First-principles data

orthorhombic NaTaO3 in Pnma, at 300 K | r²SCAN | phonon frequency below which 50% of the heat is carried 93 cm-1 | phonon frequency below which 90% of the heat is carried 343 cm-1
cubic P12 Ru4 Th1 in Im3̄, cubic, at 600 K | r²SCAN | phonon frequency below which 50% of the heat is carried 131 cm-1 | phonon frequency below which 90% of the heat is carried 250 cm-1
MgFeSiO4 in Pnma, at 300 K | r2SCAN+U | phonon frequency below which 50% of the heat is carried 88 cm-1 | phonon frequency below which 90% of the heat is carried 222 cm-1
orthorhombic In1 Nb1 O8 Te2 in Pca2₁, orthorhombic, at 300 K | r²SCAN | phonon frequency below which 50% of the heat is carried 59 cm-1 | phonon frequency below which 90% of the heat is carried 344 cm-1
NaTbGeO4 in Pnma, at 600 K | r²SCAN | phonon frequency below which 50% of the heat is carried 53 cm-1 | phonon frequency below which 90% of the heat is carried 156 cm-1
cubic Al1 Fe1 Nb1 Ru1 in F4̄3m, cubic, at 300 K | r²SCAN | phonon frequency below which 50% of the heat is carried 126 cm-1 | phonon frequency below which 90% of the heat is carried 245 cm-1
rhombohedral As1 Ca2 I1 in R3̄m, rhombohedral, at 600 K | r2SCAN+rVV10 | phonon frequency below which 50% of the heat is carried 55 cm-1 | phonon frequency below which 90% of the heat is carried 169 cm-1
cubic Ga1 Nb1 Ni1 in F4̄3m, cubic, at 300 K | r²SCAN | phonon frequency below which 50% of the heat is carried 115 cm-1 | phonon frequency below which 90% of the heat is carried 205 cm-1